{"compound": "SnTaS3Se", "space_group": "P3m1", "method": "rev-vdW-DF2", "lowest optical phonon at the zone centre (negative if imaginary) [cm⁻¹]": 27.21}